DFT results

r²SCAN predicts that F4 H1 K1 O1 Te1 (space group #4) has a spontaneous electric polarisation (Ps) of 11.0 μC/cm², a barrier height for polarisation switching, upper bound of 14.0 meV atom⁻¹, an upper bound on the polar well depth of 14.0 meV atom⁻¹, an upper limit on the intrinsic ferroelectric switching field Esw of 21.0 MV/cm and an excess energy of the non-polar reference phase over the polar crystal of 14.0 meV atom⁻¹.

r2SCAN+rVV10 predicts that orthorhombic potassium tetrathioantimonate has a spontaneous electric polarisation (Ps) of 1.4 μC/cm², a barrier height for polarisation switching, upper bound of 0.8 meV atom⁻¹, an upper bound on the polar well depth of 0.8 meV atom⁻¹, an upper limit on the intrinsic ferroelectric switching field Esw of 5.7 MV/cm and an excess energy of the non-polar reference phase over the polar crystal of 0.8 meV atom⁻¹.

r2SCAN+rVV10 gives As1 Ba2 In1 S5 (space group #36) a spontaneous electric polarisation (Ps) of 27.7 μC/cm², a barrier height for polarisation switching, upper bound of 87.1 meV atom⁻¹, an upper bound on the polar well depth of 87.1 meV atom⁻¹, an upper limit on the intrinsic ferroelectric switching field Esw of 42.9 MV/cm and an excess energy of the non-polar reference phase over the polar crystal of 87.1 meV atom⁻¹.

r²SCAN predicts that La1 S3 Yb1 (space group #62) has a spontaneous electric polarisation (Ps) of 0.0 μC/cm².

r²SCAN predicts that BiInO3 (space group R3c) has a spontaneous electric polarisation (Ps) of 107 μC/cm², a barrier height for polarisation switching, upper bound of 115 meV atom⁻¹, an upper bound on the polar well depth of 115 meV atom⁻¹, an upper limit on the intrinsic ferroelectric switching field Esw of 17.9 MV/cm and an excess energy of the non-polar reference phase over the polar crystal of 115 meV atom⁻¹.